## O4PdSb [P2/c]
r2SCAN meta-GGA results
average electron effective mass: 2.20 m₀

## CuScTe2 [C2/m], electrons as charge carriers
HSE06+SOC results
maximum S²σ/τ at 300 K for abs(S) ≥ 100 μV/K: 14 ×10¹⁰ W/(m K² s)

## SeTe2 [P6_3mc], substitutional oxygen on the selenium site (OSe), growth conditions giving the lowest defect formation energy
r²SCAN+rVV10 with HSE06 band edges results
E_form at the VBM (q = +2): 1.09 eV
E_form at the VBM (q = +1): 1.85 eV
E_form at the VBM (q = 0): 0.87 eV
E_form at the VBM (q = -1): 1.66 eV
E_form at the VBM (q = -2): 2.51 eV

## MgNZr3 [Cmcm]
r2SCAN meta-GGA results
bulk modulus B0: 105 GPa

## NiPt2Zn [Cmmm]
r2SCAN meta-GGA results
principal component of the electric field gradient at the nickel site: -1.63 ×10²¹ V/m²
ηQ(Ni): 0.61
modulus of the nickel nuclear quadrupole coupling e²Qq/h: 6.39 MHz
highest Ni NQR frequency: 3.39 MHz
principal component of the electric field gradient at the zinc site: -2.35 ×10²¹ V/m²
ηQ(Zn): 0.61

## Ag3CrF6 [R-3c]
r²SCAN+U results
elastic constant C11: 66.3 GPa
elastic constant C12: 54.0 GPa
elastic constant C13: 33.6 GPa
elastic constant C33: 32.4 GPa
elastic constant C44: 10.5 GPa
elastic constant C14: -4.5 GPa

## AmFe2LaO6 [Pmn2_1]
r²SCAN+U results
magnetization: 0.58 T

## AlInNa2Se4 [I-4]
DFT (PBEsol) results
lowest zone-center optical phonon frequency (negative if imaginary): 50.26 1/cm
orientationally averaged electronic relative permittivity εr,∞: 5.204
zero-frequency electronic refractive index (directional average): 2.281